- In3AlS6 (I41/amd): r2SCAN total spin moment 0.00 μB/formula unit